Computed values

compound & symmetry & system & method & remark & result \\
\hline
BiSnBS$_4$ & P2$_1$ & S vacancy ($\mathrm{V_{S}}$), Wyckoff position 2a (0.1, 0.48, 0.92) & HSE & further charges may be stable & ε(2+/+) − E$_v$ 0.80 eV; E$_c$ − ε(2+/+) 1.25 eV; ε(+/0) − E$_v$ 0.82 eV; E$_c$ − ε(+/0) 1.23 eV \\
CaB$_4$S$_7$ & Pmn2$_1$ & Li-on-Ca substitution ($\mathrm{Li_{Ca}}$) & HSE & further charges may be stable & ε(0/-) − E$_v$ 0.39 eV; E$_c$ − ε(0/-) 3.38 eV \\